## Be3Te2Br2 (space group I-42d)
r2SCAN+rVV10 results
unit cell volume (112 atoms): 2648 Å³

## Hf2TiTe6 (space group P-3m1)
rVV10 results
cell volume V (Z = 1): 271.6 Å³